Computed values

* Ca2Mg6Ge3 in No. 189: r2SCAN meta-GGA unscreened Drude plasma energy 2.60 eV, lowest unscreened intraband plasma energy over electric-field directions 2.01 eV, lowest plasmon frequency 12.40 eV, solar-weighted absorptance of an optically thick sample 50 %, visible light transmittance of a 10 nm film 20 %, spectral width of the hyperbolic regime 0.00 eV